First-principles data

r²SCAN+D3(BJ) predicts that H₂In₂SSe (space group P1) ((1+1) SL) has a conduction-band effective mass of 0.30 m_e.
r²SCAN+rVV10 predicts that NS₃Sb₃ (space group P6₃/m) has a conduction-band effective mass of 0.15 m_e.
optB88-vdW predicts that RbAlSe2O8 (space group P-3m1) (at 12 GPa) has a conduction-band effective mass of 0.53 m_e.
r²SCAN gives CuHfInSe₃ (space group Cmcm) a conduction-band effective mass of 0.59 m_e.
r²SCAN+rVV10 predicts that Br₂N₃S₂V (space group P1̄) has a conduction-band effective mass of 9.10 m_e.
r²SCAN+U gives AlCrLi₂O₄ (space group P2/m) a conduction-band effective mass of 3.70 m_e.
r²SCAN+rVV10 gives Br₂HgNa₂O (space group Cmcm) a conduction-band effective mass of 0.57 m_e.
r²SCAN+rVV10 predicts that Ga₂Na₂SeTe₃ (space group C2) has a conduction-band effective mass of 0.25 m_e.
r²SCAN predicts that K2B12H12 (space group Fm-3) has a conduction-band effective mass of 0.58 m_e.
r²SCAN+D3(BJ)-ATM gives BGa₃P₄ (space group R3m) a conduction-band effective mass of 0.24 m_e.
HSE06+D3(BJ) predicts that C₁₀H₁₀Cl₄N₂Pt (space group C2/m) has a conduction-band effective mass of 2.43 m_e.
mTASK gives Ca₂CdCsO₄Rb (space group Cm) a conduction-band effective mass of 0.57 m_e.
r²SCAN+rVV10 predicts that BrISe₂ (space group C2/c) has a conduction-band effective mass of 0.25 m_e.
SCAN predicts that AuH₂NaS₂ (space group Pm) (lattice fixed to that of NaAgH₂S₂) has a conduction-band effective mass of 0.23 m_e.
r²SCAN predicts that Cs₂O₆PdPt₃ (space group R3̄m) has a conduction-band effective mass of 3.10 m_e.
r²SCAN gives Ho3Cu3Sb4 (space group I-43d) a conduction-band effective mass of 0.27 m_e.